Calculated properties

Ag2BeGeSe4 (I-4)
functional: HSE06 + SOC
Seebeck coefficient S (undoped, DOS scattering, 900 K): -897 μV/K

CuNbS3 (Pnma)
functional: r2SCAN + SOC
remark: The undoped crystal's own electrons and holes change the coefficient by 10 μV/K or more up to 10¹⁹ per cm³ at 600 K and up to 10²⁰ at 900 K, and the second set's often at heavier doping and lower temperature too. Those values hang on the gap, and on giving electrons and holes the same relaxation time. r2SCAN usually makes a gap too narrow
Seebeck coefficient S (undoped, DOS scattering, 300 K): 350 μV/K
Seebeck coefficient S (undoped, DOS scattering, 600 K): 152 μV/K
Seebeck coefficient S (undoped, DOS scattering, 900 K): 57 μV/K

CuGa2AsS2 (I-4m2)
functional: r2SCAN + SOC
remark: The undoped crystal's own electrons and holes change the coefficient by 10 μV/K or more up to 10¹⁹ per cm³ at 600 K and up to 10¹⁹ at 900 K, and the second set's often at heavier doping and lower temperature too. Those values, of which some even have their sign reversed, hang on the gap, and on giving electrons and holes the same relaxation time. r2SCAN usually makes a gap too narrow. HSE06 gives these bands a gap of 1.14 eV
Seebeck coefficient S (undoped, DOS scattering, 300 K): -640 μV/K
Seebeck coefficient S (undoped, DOS scattering, 600 K): -305 μV/K
Seebeck coefficient S (undoped, DOS scattering, 900 K): -197 μV/K

CaSn2Se3 (Immm)
functional: r2SCAN + SOC
remark: The undoped crystal's own electrons and holes change the coefficient by 10 μV/K or more up to 10¹⁹ per cm³ at 900 K, and the second set's often at heavier doping and lower temperature too. Those values hang on the gap, and on giving electrons and holes the same relaxation time. r2SCAN usually makes a gap too narrow. HSE06 gives these bands a gap of 0.72 eV
Seebeck coefficient S (undoped, DOS scattering, 300 K): 520 μV/K
Seebeck coefficient S (undoped, DOS scattering, 600 K): 322 μV/K
Seebeck coefficient S (undoped, DOS scattering, 900 K): 227 μV/K

marcasite-type ruthenium diarsenide (Pnnm)
functional: r2SCAN + SOC
remark: The undoped crystal's own electrons and holes change the coefficient by 10 μV/K or more up to 10¹⁸ per cm³ at 600 K and up to 10²⁰ at 900 K, and the second set's often at heavier doping and lower temperature too. Those values hang on the gap, and on giving electrons and holes the same relaxation time. r2SCAN usually makes a gap too narrow. HSE06 gives these bands a gap of 0.97 eV
Seebeck coefficient S (undoped, DOS scattering, 300 K): 422 μV/K
Seebeck coefficient S (undoped, DOS scattering, 600 K): -81 μV/K
Seebeck coefficient S (undoped, DOS scattering, 900 K): -169 μV/K

Li4Ba3Sn8 (C2/m)
functional: HSE06 + SOC
Seebeck coefficient S (undoped, DOS scattering, 300 K): -7 μV/K
Seebeck coefficient S (undoped, DOS scattering, 600 K): -10 μV/K
Seebeck coefficient S (undoped, DOS scattering, 900 K): -13 μV/K

Ag2CdGeO4 (I-4)
functional: HSE06 + SOC
Seebeck coefficient S (undoped, DOS scattering, 600 K): -718 μV/K
Seebeck coefficient S (undoped, DOS scattering, 900 K): -494 μV/K

BaInGeF (P4/nmm)
functional: r2SCAN + SOC
remark: The undoped crystal's own electrons and holes change the coefficient by 10 μV/K or more up to 10²⁰ per cm³ at 300 K, up to 10²¹ at 600 K and up to 10²¹ at 900 K, and the second set's often at heavier doping and lower temperature too. Those values, of which some even have their sign reversed, hang on the overlap, and on giving electrons and holes the same relaxation time. r2SCAN can close a real gap. HSE06 gives these bands no gap
Seebeck coefficient S (undoped, DOS scattering, 600 K): -8 μV/K
Seebeck coefficient S (undoped, DOS scattering, 900 K): -20 μV/K

tantalum triselenide (P21/m)
functional: r2SCAN + SOC
remark: The undoped crystal's own electrons and holes change the coefficient by 10 μV/K or more up to 10²⁰ per cm³ at 300 K, up to 10²¹ at 600 K and up to 10²¹ at 900 K, and the second set's often at heavier doping and lower temperature too. Those values hang on the overlap, and on giving electrons and holes the same relaxation time. r2SCAN can close a real gap. HSE06 gives these bands no gap
Seebeck coefficient S (undoped, DOS scattering, 300 K): -52 μV/K
Seebeck coefficient S (undoped, DOS scattering, 600 K): -73 μV/K
Seebeck coefficient S (undoped, DOS scattering, 900 K): -75 μV/K

sperrylite (platinum diarsenide)
functional: HSE06 + SOC
Seebeck coefficient S (undoped, DOS scattering, 600 K): -461 μV/K
Seebeck coefficient S (undoped, DOS scattering, 900 K): -300 μV/K

CuInMo2O8 (C2/c)
functional: HSE06 + SOC
Seebeck coefficient S (undoped, DOS scattering, 600 K): -614 μV/K
Seebeck coefficient S (undoped, DOS scattering, 900 K): -416 μV/K

half-Heusler DyNiBi
functional: HSE06 hybrid DFT
Seebeck coefficient S (undoped, DOS scattering, 300 K): 481 μV/K
Seebeck coefficient S (undoped, DOS scattering, 600 K): 254 μV/K
Seebeck coefficient S (undoped, DOS scattering, 900 K): 176 μV/K

VAs2 (C2/m)
functional: r2SCAN + SOC
remark: The undoped crystal's own electrons and holes change the coefficient by 10 μV/K or more up to 10²¹ per cm³ at 300 K, up to 10²¹ at 600 K and up to 10²¹ at 900 K, and the second set's often at heavier doping and lower temperature too. Those values, of which some even have their sign reversed, hang on the overlap, and on giving electrons and holes the same relaxation time. r2SCAN can close a real gap. HSE06 gives these bands no gap
Seebeck coefficient S (undoped, DOS scattering, 300 K): -36 μV/K
Seebeck coefficient S (undoped, DOS scattering, 600 K): -32 μV/K
Seebeck coefficient S (undoped, DOS scattering, 900 K): -20 μV/K

TbCoSi3 (I4mm)
functional: r2SCAN + SOC
remark: The undoped crystal's own electrons and holes change the coefficient by 10 μV/K or more up to 10²¹ per cm³ at 300 K, up to 10²¹ at 600 K and up to 10²¹ at 900 K, and the second set's often at heavier doping and lower temperature too. Those values, of which some even have their sign reversed, hang on the overlap, and on giving electrons and holes the same relaxation time
Seebeck coefficient S (undoped, DOS scattering, 300 K): 8 μV/K
Seebeck coefficient S (undoped, DOS scattering, 600 K): 13 μV/K
Seebeck coefficient S (undoped, DOS scattering, 900 K): 11 μV/K

W3MoSe8 (P-6m2)
functional: HSE06 + SOC
Seebeck coefficient S (undoped, DOS scattering, 900 K): 198 μV/K

Sr4SnTe5 (I4/mmm)
functional: r2SCAN + SOC
remark: The undoped crystal's own electrons and holes change the coefficient by 10 μV/K or more up to 10¹⁸ per cm³ at 900 K, and the second set's often at heavier doping and lower temperature too. Those values hang on the gap, and on giving electrons and holes the same relaxation time. r2SCAN usually makes a gap too narrow. HSE06 gives these bands a gap of 1.07 eV
Seebeck coefficient S (undoped, DOS scattering, 600 K): 128 μV/K
Seebeck coefficient S (undoped, DOS scattering, 900 K): 93 μV/K

magnesium indium telluride (I-4)
functional: r2SCAN + SOC
Seebeck coefficient S (undoped, DOS scattering, 900 K): -599 μV/K

YPtGe2 (Immm)
functional: r2SCAN + SOC
remark: The undoped crystal's own electrons and holes change the coefficient by 10 μV/K or more up to 10²¹ per cm³ at 300 K, up to 10²¹ at 600 K and up to 10²¹ at 900 K, and the second set's often at heavier doping and lower temperature too. Those values hang on the overlap, and on giving electrons and holes the same relaxation time. HSE06 gives these bands no gap
Seebeck coefficient S (undoped, DOS scattering, 300 K): -2 μV/K
Seebeck coefficient S (undoped, DOS scattering, 600 K): 5 μV/K
Seebeck coefficient S (undoped, DOS scattering, 900 K): 10 μV/K

Pt3In7 (Im-3m)
functional: HSE06 + SOC
Seebeck coefficient S (undoped, DOS scattering, 300 K): -10 μV/K
Seebeck coefficient S (undoped, DOS scattering, 600 K): -21 μV/K
Seebeck coefficient S (undoped, DOS scattering, 900 K): -27 μV/K

BaTeSe (Imm2)
functional: HSE06 + SOC
Seebeck coefficient S (undoped, DOS scattering, 300 K): -5 μV/K
Seebeck coefficient S (undoped, DOS scattering, 600 K): -22 μV/K
Seebeck coefficient S (undoped, DOS scattering, 900 K): -40 μV/K

NiAs-type magnesium telluride
functional: HSE06 + SOC
Seebeck coefficient S (undoped, DOS scattering, 600 K): -871 μV/K
Seebeck coefficient S (undoped, DOS scattering, 900 K): -643 μV/K

Ag2CdSiTeSe3 (Cm)
functional: r2SCAN + SOC
remark: The undoped crystal's own electrons and holes change the coefficient by 10 μV/K or more up to 10¹⁸ per cm³ at 600 K and up to 10¹⁹ at 900 K, and the second set's often at heavier doping and lower temperature too. Those values, of which some even have their sign reversed, hang on the gap, and on giving electrons and holes the same relaxation time. r2SCAN usually makes a gap too narrow. HSE06 gives these bands a gap of 1.20 eV
Seebeck coefficient S (undoped, DOS scattering, 600 K): -543 μV/K
Seebeck coefficient S (undoped, DOS scattering, 900 K): -348 μV/K